monoclinic K2CoCl2F2 (C2/m)
functional: r2SCAN+U
Co NQCC (absolute value): 103 MHz
Co NQR frequency ν_NQR (highest line): 21.7 MHz
EFG tensor eigenvalue Vzz for Cl: -5.04 ×10²¹ V/m²
Cl-site field-gradient asymmetry parameter: 0.61
Cl NQCC (absolute value): 9.95 MHz
Cl NQR frequency ν_NQR (highest line): 5.28 MHz

orthorhombic SrMgGe3 (Cmcm)
functional: r2SCAN
Mg NQCC (absolute value): 2.44 MHz
Mg NQR frequency ν_NQR (highest line): 0.660 MHz